| Crystal | Space group | Functional | Wavelength (dip in reflectance) [nm] | Reflectance (dip in reflectance) [%] |
|---|---|---|---|---|
| Mn2MoAl | #123 | r2SCAN | 660 | 47 |